Computed values

Crystal; Space group; Case; Theory; Remark; Result
Zr5Sb; C2/m; -; r²SCAN; -; "electrons per atom (filled shells, Zr 4d) 3.1; band centre from the Fermi level (filled shells, Zr 4d) -1.42 eV; electrons per atom (filled shells, Sb 5s) 1.5; band centre from the Fermi level (filled shells, Sb 5s) -10.33 eV; electrons per atom (filled shells, Sb 5p) 3.7; band centre from the Fermi level (filled shells, Sb 5p) -3.80 eV"
CuHfTiS4; Imma; -; r²SCAN; -; "nearest neighbours (Cu–S) 2.27 Å; nearest neighbours (Ti–S) 2.48 Å; nearest neighbours (Hf–S) 2.54 Å"
Ba2HfS2Se2; I4/mmm; +1.2% biaxial strain in the (001) plane; r²SCAN; -; lowest optical phonon at the zone centre (negative if imaginary) 57.32 cm⁻¹
Na2U2HfSe6; C2/m; -; r²SCAN+rVV10; -; computed band gap with spin-orbit coupling 0.00 eV
ThMn4Al8; I4/mmm; -; r²SCAN; -; "density 5.33 g/cm³; energy above competing phases -4 meV/atom; cohesive energy 4.01 eV/atom; states at Fermi level 0.44 per eV per atom"
TlFeSe2; C2/m; -; r²SCAN+rVV10; -; "mean Bader charge (Tl) 0.60 e; mean Bader charge (Fe) 0.91 e; mean Bader charge (Se) -0.76 e"
Al2Hf2O7; C2/m; -; HSE; -; mean distance from the Al site to its 4 nearest neighbours 1.774 Å
amorphous Si73Al27 oxide; -; -; r²SCAN+rVV10; "a learned potential made the glass; this method failed its lab check; its conductivities tend to be low"; "Allen-Feldman thermal conductivity at 300 K 0.955 W/(m K); thermal diffusivity at 300 K 0.533 mm²/s"
BaSr2Fe2O6; I4/mmm; -; r²SCAN+U; -; electron effective mass 1.10 electron masses
La2Mn2C2N; C2/m; -; r²SCAN; -; "states at the Fermi level per eV per atom of its element (La 5d) 0.34; states at the Fermi level per eV per atom of its element (La 4f) 0.087; states at the Fermi level per eV per atom of its element (Mn 3d) 0.60; states at the Fermi level per eV per atom of its element (C 2p) 0.20; states at the Fermi level per eV per atom of its element (N 2p) 0.11"
Y2FeGa6; Fm-3m; -; r²SCAN; -; "shear modulus 32.8 GPa; Young's modulus 87.5 GPa; Poisson ratio 0.33; density 6.66 g/cm³; hydrostatic bulk modulus 86.7 GPa; universal anisotropy index 2.9"
SrTiV2O8; P-3m1; -; r²SCAN; -; "energy above hull 17 meV/atom; cohesive energy 6.16 eV/atom; density 3.47 g/cm³"
Mg6AgAu5; Cmmm; -; r²SCAN; -; "interband ε2 (3 eV) 2.7; interband ε2 (5 eV) 2.7"
ScRu2Sn; Fm-3m; -; r²SCAN; -; computed band gap with spin-orbit coupling 0.00 eV
β-silver aluminum oxide; -; -; r²SCAN; -; "mean Bader charge (Ag) 0.61 e; mean Bader charge (Al) 2.57 e; mean Bader charge (O) -1.59 e"
SrGaTaO5; C2/c; Ta on the Ga site (Ta_Ga), in the growth that favours it most; r²SCAN with HSE06 band edges; further charges may be stable; "formation energy with Fermi level at valence band top (charge +2) -5.97 eV; formation energy with Fermi level at valence band top (charge +1) -1.58 eV; formation energy with Fermi level at valence band top (charge 0) 3.11 eV"